Calculated properties

Formula; Symmetry; Theory; Remark; Result
Cs2NaAlBr3F3; Fmm2; PBEsol; -; "unit cell volume 1057 Å³; number of formula units Z 4"
Ti3Te4S2; P1, #1; r2SCAN+D3(BJ); -; "unit cell volume (9 atoms) 226.7 Å³; volume per atom 25.19 Å³"
Sr4CaZn; P4/mmm, #123; PBEsol; -; "unit cell volume 249.4 Å³; number of formula units Z 1"
ordered Hf0.5Zr0.5Ni2; F-43m, #216; MACE-MPA-0 (machine-learned potential); -; unit cell volume (24 atoms) 334.4 Å³
Ir8Ag; I4/mmm, #139; r2SCAN; -; "unit cell volume (18 atoms) 268.6 Å³; volume per atom 14.92 Å³"
Na3In2GaO6; P-31m, #162; r2SCAN+rVV10+SOC; -; unit cell volume (Z = 1) 141.6 Å³
K3TlF4; Pm-3m, #221; r2SCAN-L; -; "unit cell volume (Z = 1) 156.8 Å³; volume per atom 19.60 Å³"
BaEr2ZnO5; Pnma, #62; RPBE; -; "unit cell volume 514.1 Å³; number of formula units Z 4; volume per atom 14.28 Å³"
HfTi2GeO8; Pm, #6; PBEsol; -; "unit cell volume (12 atoms) 203.5 Å³; volume per atom 16.96 Å³"
MgGeZn2O4; Cm, #8; MACE-MPA-0 (machine-learned potential); -; unit cell volume (16 atoms) 205.9 Å³
Al5CrO6(OH)6; P2_1/m, #11; r2SCAN+U; -; "unit cell volume 359.5 Å³; number of atoms in the cell 48"
Ni2AuAl; P4/mmm, #123; HSE06; -; "unit cell volume 50.94 Å³; number of formula units Z 1"
LiTlI; P4/nmm, #129; r2SCAN; -; "unit cell volume 357.6 Å³; number of formula units Z 4; volume per atom 29.80 Å³"
CrMnFeC; Pna2_1, #33; r2SCAN; -; "unit cell volume 159.2 Å³; number of formula units Z 4"
TaNb2N3; P-62c, #190; OFR2; -; "unit cell volume (Z = 2) 136.1 Å³; volume per atom 11.35 Å³"
Ca2PtCd; Fm-3m, #225; r2SCAN; -; "unit cell volume (16 atoms) 376.5 Å³; volume per atom 23.53 Å³"
Mg3SSeTe; Imm2, #44; PBE; -; "unit cell volume 333.7 Å³; number of formula units Z 2"
CaLaAlSiO6; F-43m, #216; r2SCAN; -; "unit cell volume 402.8 Å³; number of formula units Z 4"
Mg5S3Se2; Cm; PET-OMAD-S (machine-learned potential); -; "unit cell volume 478.1 Å³; number of formula units Z 2"
Ti2TaRu3; Cmmm, #65; PBEsol; -; unit cell volume (12 atoms) 175.0 Å³
Nb2CuCo; P4/mmm; MACE-MPA-0 (machine-learned potential); -; unit cell volume (Z = 1) 59.11 Å³
SnSiO4; P2, #3; rigid-ion Morse (force field); -; "unit cell volume 265.6 Å³; number of formula units Z 3; volume per atom 14.75 Å³"
6H-perovskite Ba3MgSb2O9; -; r2SCAN+D3; -; "unit cell volume 424.5 Å³; number of atoms in the cell 30"
BiNbO4; C2; HSE06; doubtful: two programs disagree under PBEsol; "unit cell volume 186.0 Å³; number of atoms in the cell 12; volume per atom 15.50 Å³"
Pd4Zn3Al; I4/mmm; LDA; -; "unit cell volume 213.9 Å³; number of atoms in the cell 16; volume per atom 13.37 Å³"
Heusler ZrCu2Al; Fm-3m, #225; SCAN; -; unit cell volume (Z = 4) 236.6 Å³
C4H12AlLi; P2_1/c, #14; r2SCAN+rVV10; -; "unit cell volume 653.0 Å³; number of atoms in the cell 72"
Mg2TeO5; Cmcm, #63; SevenNet-0 (machine-learned potential); -; "unit cell volume (Z = 4) 403.8 Å³; volume per atom 12.62 Å³"
Ga3AlP2As2; I2_12_12_1, #24; PBEsol; -; "unit cell volume 696.5 Å³; number of formula units Z 4; volume per atom 21.77 Å³"
SiSn; P3m1, #156; GFN1-xTB (tight binding); -; "unit cell volume 1045 Å³; number of formula units Z 19; volume per atom 27.50 Å³"
Ca3Au2Ga4; C2/m; r2SCAN; -; "unit cell volume (Z = 2) 386.8 Å³; volume per atom 21.49 Å³"
ordered In0.5Ga0.5N; P-4m2, #115; PBE; -; unit cell volume (4 atoms) 55.23 Å³